| Formula | Space group | System | Theory | Remark | Result | measured |
|---|---|---|---|---|---|---|
| Be4Si4SbNAs6 | P1 | - | PBEsol0 | - | onset of strong absorption (10 per μm) 3.424 eV; reflectance at 589 nm 27.36 %; refractive index at 589 nm 3.193; extinction coefficient at 589 nm 0.056; refractive index at 193 nm 2.533; extinction coefficient at 193 nm 2.922 | - |
| Sn6GeSi3 | R3m, rhombohedral | - | r2SCAN | doubtful: the k-mesh, or the interpolation on it, may be too coarse | density of states within about 0.2 eV of the Fermi level 0.099 states/eV per atom | - |
| ScAl3C3 | P6_3/mmc, hexagonal | Sc-site Pm (PmSc), in the growth that favours it most | r²SCAN with HSE06 band edges | - | formation energy with Fermi level at valence band top (charge 0) 0.28 eV; formation energy with Fermi level at valence band top (charge -1) 1.20 eV; formation energy with Fermi level at valence band top (charge -2) 2.22 eV | - |
| RhPdIn2 | Pm-3m, cubic | - | PBEsol | - | density of states within about 0.4 eV of the Fermi level 0.507 states/eV per atom | - |
| MnCu7Zn4 | P-1, triclinic | - | r2SCAN | - | states at the Fermi level 0.27 per eV per atom | - |
| LiSrBi | Pnma | - | r²SCAN+rVV10 shifted to the HSE06 gap | - | refractive index at 589 nm (along a) 3.89; refractive index at 589 nm (along b) 4.15; refractive index at 589 nm (along c) 4.18 | - |
| SrBiO3 | R-3c, rhombohedral | - | HSE06 + spin-orbit coupling | - | undoped carriers of each sign (300 K) 9e+20 per cm³; undoped carriers of each sign (600 K) 9.4e+20 per cm³; undoped carriers of each sign (900 K) 1e+21 per cm³ | - |
| CsK2BSe3 | Pmmn | - | r²SCAN+rVV10 | - | mean Bader basin volume (Cs) 45.6 Å³; mean Bader basin volume (K) 22.3 Å³; mean Bader basin volume (B) 9.0 Å³; mean Bader basin volume (Se) 46.1 Å³ | - |
| MgV2O5 | Cmcm, orthorhombic | O 1s core level, reference: IrO2, in space group 136 | r2SCAN | - | initial state part of the shift -1.18 eV; screening part of the shift 1.44 eV | - |
| Ca2YMg6 | P6/mmm, hexagonal | - | r2SCAN | - | states at the Fermi level per eV per atom of its element (Ca 3d) 0.89; states at the Fermi level per eV per atom of its element (Y 4d) 1.84 | - |
| TaMo2B4 | Immm | - | r2SCAN | - | states at the Fermi level 0.33 per eV per atom | - |
| rock salt ZnO | Fm-3m, cubic | - | r2SCAN | - | calculated band gap 1.6 eV | ZnO (hexagonal): band gap = 3.3 eV (298 K, direct, approximate) |
| Cs2TlInCl4 | P2/m, monoclinic | - | r²SCAN + spin-orbit coupling | - | r2SCAN gap with the coupling 2.93 eV | - |
| film of ZrGeTe4 (010) [Cmc2_1] on Na2PtO2 (001) [Immm] | - | - | r²SCAN+rVV10 with HSE06 band edges | - | valence offset (film less substrate) 0.280 eV; conduction offset (film less substrate) -2.27 eV | - |
| LiTlAgBr3 | P2_1/m, monoclinic | - | r²SCAN+rVV10 | - | energy above hull 42 meV/atom; cohesive energy 2.94 eV/atom; density 5.70 g/cm³; formation energy with spin-orbit coupling -0.975 eV/atom | - |
| SrSi7P10 | P1 | Sm on Sr's site, in the growth that favours it most | r²SCAN with HSE06 band edges | - | formation energy with Fermi level at valence band top (charge +1) 0.17 eV; formation energy with Fermi level at valence band top (charge 0) 1.43 eV | - |